Computed values

rhombohedral KFe3F7 [R-3] was studied in r²SCAN+U+rVV10, where its crystallographic density D_x equals 3.23 g/cm^3 and its decomposition energy (negative if stable) equals 92 meV/atom. Within PBE, monoclinic Cs4ZnO3 [C2/c] is found to have a crystallographic density D_x of 4.74 g/cm^3, a decomposition energy (negative if stable) of -16 meV/atom and an E_coh of 2.84 eV/atom. trigonal Bi2Pt3Se6 [P3m1] was studied in r2SCAN, where its crystallographic density D_x equals 8.78 g/cm^3, its decomposition energy (negative if stable) equals 61 meV/atom and its E_coh equals 3.71 eV/atom. Within r²SCAN+U, Mg2NiO2(BO3) [Pbam] is found to have a crystallographic density D_x of 3.99 g/cm^3 and a decomposition energy (negative if stable) of -5 meV/atom. rock-salt CaS [Fm-3m] was studied in PBEsol, where its crystallographic density D_x equals 2.668 g/cm^3, its average nearest-neighbor distance equals 2.821 angstrom, its lattice constant a equals 5.642 angstrom and its mean distance d_avg of the 6 nearest atoms from the Ca site equals 2.821 angstrom. As measured, CaS (Fm-3m) has a density of 2.6 g/cm³ (cubic) and a = 5.69 Å (cubic). Within r²SCAN+rVV10, orthorhombic CsFePdF6 [Imma] is found to have a crystallographic density D_x of 4.61 g/cm^3, a decomposition energy (negative if stable) of 4 meV/atom and an E_coh of 4.10 eV/atom. Experiment gives CsFePdF6 (cubic, Fd-3m) a density of 4.51 g/cm³ (X-ray). tetragonal Li4MoO5 [I4] was studied in r2SCAN, where its crystallographic density D_x equals 3.82 g/cm^3, its decomposition energy (negative if stable) equals 32 meV/atom and its E_coh equals 4.88 eV/atom. orthorhombic CsKNi3As3 [Amm2] was studied in r²SCAN+rVV10, where its crystallographic density D_x equals 5.26 g/cm^3, its E_coh equals 3.61 eV/atom and its DOS(E_F) equals 0.60 per eV per atom.